Computed values

Tl3NSeS2 (Cm) by PBE -> conventional cell volume (14 atoms) 371.2 Å³
AuSn5Ge (P3m1) by r2SCAN -> conventional cell volume 2291 Å³, number of atoms in the cell 77
CuAu-type NaBi by r2SCAN -> conventional cell volume (2 atoms) 56.41 Å³
gallium vanadate (P2/c) by r2SCAN -> conventional cell volume 115.4 Å³, number of atoms in the cell 12, volume per atom 9.620 Å³
ZrHf2B6 (P6/mmm) by PET-OMat-S (machine-learned potential) -> conventional cell volume (Z = 1) 90.60 Å³
Mg8V5O16 (P1) by r2SCAN -> conventional cell volume 292.6 Å³, number of atoms in the cell 29
NaGeN (P6_3mc) by PBE -> conventional cell volume (Z = 2) 87.72 Å³
ordered PbSe0.875Te0.125 (C2/m) by MACE-MPA-0 (machine-learned potential) -> conventional cell volume 988.1 Å³, number of atoms in the cell 32